Computed values

cubic C(110)/tetragonal CdZnTe2(100) [zincblende (110)] interface by r2SCAN+rVV10 with HSE06 band edges -> conduction band step from the substrate to the film 3.39 eV
cubic CdS(110)/cubic Ge(110) interface by r2SCAN+rVV10 with dielectric-dependent hybrid r2SCAN band edges (remark: this method missed its lab check) -> conduction band step from the substrate to the film -0.17 eV [expt.: the interface of Ge with CdS: conduction band offset = 0 eV (in size, amorphous Ge on cleaved CdS, photoemission)]
rhombohedral GeSb2Te4(0001)/orthorhombic GeSe(001) interface by r2SCAN+rVV10 with HSE06 band edges -> conduction band step from the substrate to the film -1.03 eV
tetragonal PdS(110)/rhombohedral CuRhO2(10-14) interface by r2SCAN+rVV10 with HSE06 band edges -> conduction band step from the substrate to the film -1.45 eV